DFT results

At the r2SCAN+rVV10 with HSE06 band edges level, MoP(10-11)/trigonal La2O3(01-11) (remark: this method failed a lab check: a barrier's change between two metals on one substrate) shows an electron Schottky barrier of 2.01 eV and a hole Schottky barrier of 3.26 eV.

According to HSE, CaYPtGa (Amm2) has an electronic DOS in a window of about ±0.2 eV centered on the Fermi energy of 0.486 states/eV per atom, a Fermi velocity averaged over the Fermi surface of 4.448 10⁵ m/s, a Voigt–Reuss–Hill shear modulus of 23.73 GPa, a Young's modulus E in the Hill approximation of 63.28 GPa, a Poisson's ratio (Hill) of 0.333 and a polycrystalline P-wave velocity of 3.727 km/s.

At the GGA-PBEsol level, CsLiTeCl6 (P312, No. 149) shows a lowest zone-centre optic mode frequency (negative when imaginary) of 39.03 cm⁻¹, a one-third of the trace of the high-frequency dielectric tensor of 3.087, a static refractive index n(0) averaged over directions of 1.757 and an extraordinary minus ordinary refractive index of -0.129.

At the r2SCAN+rVV10 and r2SCAN level, SrCaMgAsP (Cmc21, No. 36) shows a vibrational frequency with the highest IR intensity of 342 cm⁻¹, an intensity of the strongest IR band of 369 km/mol, a total integrated IR intensity of 2103 km/mol and a maximum polar-mode LO frequency ωLO of 376 cm⁻¹.